crystal & space group & case & theory & remark & result \\
\hline
tetragonal Al1 Co2 Cu2 Ga1 Ru2 & No. 99 & 1/1 SL & DFT-PBEsol & - & atomic volume 12 A^3/atom \\
a-SiBAlON (21.5 at.% Si, 12.4 at.% B, 3.8 at.% Al, 52.3 at.% O and 10 at.% N) & - & - & r2SCAN+rVV10 & a learned potential made the glass; the cells have voids & constant-volume specific heat (harmonic approximation, 100 K) 0.263 kJ/(kg K); constant-volume specific heat (harmonic approximation, 150 K) 0.417 kJ/(kg K); constant-volume specific heat (harmonic approximation, 200 K) 0.552 kJ/(kg K); constant-volume specific heat (harmonic approximation, 250 K) 0.670 kJ/(kg K); constant-volume specific heat (harmonic approximation, 300 K) 0.770 kJ/(kg K); constant-volume specific heat (harmonic approximation, 400 K) 0.928 kJ/(kg K) \\
orthorhombic O4 Pd1 Ru1 & No. 65 & - & DFT-r2SCAN & - & V$_{zz}$(Ru) 8.27 ×10²¹ V/m²; η$_Q$(Ru) 0.41; Ru quadrupolar coupling constant C$_Q$ (absolute value) 92.0 MHz; max. NQR freq. (Ru) 26.8 MHz \\
C4H10N4S2 & P21/c & - & SevenNet-0+D3(BJ) (machine-learned potential) & - & atomic volume 9 A^3/atom \\